Simulation summary

| formula | symmetry | functional | result |
|---|---|---|---|
| AcAu2In2 | I4/mmm, no. 139 | r2SCAN | width of the photon-energy range with hyperbolic dispersion 0.00 eV; avg. Im ε_inter for λ from 800 to 2500 nm 28 |
| PtAu3Bi6 | P21/c | r2SCAN+rVV10 | 5d-projected local density of states at the Fermi level per eV per platinum atom 0.21; 5d-projected local density of states at the Fermi level per eV per gold atom 0.096; 6s-projected local density of states at the Fermi level per eV per bismuth atom 0.035; 6p-projected local density of states at the Fermi level per eV per bismuth atom 0.48 |